Crystal	Symmetry	Theory	Vertex-corrected QSGW band gap [eV]	Lowest direct QP bandgap (QSGW incl. vertex correction) [eV]
cubic Ba2InSbO6	No. 225	QSGW with the vertex	4.09	4.09